First-principles data

[r²SCAN] Ge2SnSr2 in P4/mbm, tetragonal: average Bader volume of Sr = 20.2 Å^3, average Bader volume of Sn = 36.7 Å^3, average Bader volume of Ge = 30.9 Å^3